Within DFT-PBE, GaTh2 in I4/mcm, #140 is found to have a volume of the unit cell of 333.1 Å³ and a number of formula units Z of 4.

Within hybrid DFT (HSE06), YLa3O6 in R-3, #148 is found to have a cell volume V (hexagonal axes) of 1043 Å³, a number of formula units Z of 6 and a volume per atom of 17.38 Å³.

Within DFT-PBEsol, HgCd4S5 in P6_3mc, #186 is found to have a unit cell volume of 499.3 Å³ and a number of formula units Z of 2.

Within MACE-MPA-0 (machine-learned potential), PdMn3 in Imm2, #44 is found to have a unit cell volume (8 atoms) of 109.0 Å³.

Within r²SCAN+U, O3-FeLiO2 is found to have a unit cell volume (hexagonal axes, Z = 3) of 109.8 Å³.

SnTiPb2O6 in P4/mmm, #123 was studied in SevenNet-0 (machine-learned potential), where its volume of the conventional unit cell (10 atoms) equals 133.1 Å³.

Within HSEsol, Ni8Ga in I4/mmm (remark: doubtful) is found to have a cell volume (Z = 2) of 193.7 Å³ and a volume per atom of 10.76 Å³.

AlRuHf4 in I422, #97 was studied in DFT (r2SCAN), where its conventional cell volume (Z = 2) equals 234.8 Å³ and its volume per atom equals 19.56 Å³.

Within DFT-PBEsol, AgCoAs4 in P2_1/c, #14 is found to have a volume of the conventional unit cell of 211.6 Å³ and a number of atoms in the cell of 12.

SrSiP2 in I-42d, #122 was studied in DFT (r2SCAN), where its unit cell volume equals 368.0 Å³ and its number of formula units Z equals 4.

Ta4Zr2C3As3 in C2/c, #15 was studied in DFT (r2SCAN), where its unit cell volume (48 atoms) equals 711.8 Å³.

Within DFT (r2SCAN), Pb3P2Se6 in P-3, #147 is found to have a conventional cell volume of 317.7 Å³, a number of formula units Z of 1 and a volume per atom of 28.88 Å³.

Within DFT-PBE, In2BAlN4 in I-4, #82 is found to have a unit cell volume (16 atoms) of 182.5 Å³ and a volume per atom of 11.41 Å³.

Within DFT (r2SCAN), Zr6Hf3N in Cmc2_1, #36 is found to have a unit-cell volume (Z = 4) of 847.0 Å³.

SnAu in P2/m, #10 was studied in DFT-PBEsol, where its cell volume equals 42.20 Å³ and its number of atoms in the cell equals 2.

Within DFT (r2SCAN), GaZn2Sc in Cm, #8 is found to have a volume of the conventional unit cell of 2551 Å³, a number of atoms in the cell of 152 and a volume per atom of 16.78 Å³.